Simulation summary

At the DFT (r2SCAN) level, Cu2O4Zn3 (#1) shows a volume of the conventional unit cell of 219.6 Å³, a number of formula units Z of 2 and a volume per atom of 12.20 Å³.

At the PET-OMat-S (machine-learned potential) level, Cd2HgS5Zn2 (#8) shows a volume of the conventional unit cell (20 atoms) of 474.5 Å³ and a volume per atom of 23.73 Å³.

According to hybrid DFT (HSE06), calcium indate (#11) has a volume of the conventional unit cell (14 atoms) of 198.1 Å³ and a volume per atom of 14.15 Å³.

At the DFT (LDA) level, Ag4Bi3SbZn4 (#107) shows a volume of the conventional unit cell (Z = 2) of 472.6 Å³ and a volume per atom of 19.69 Å³.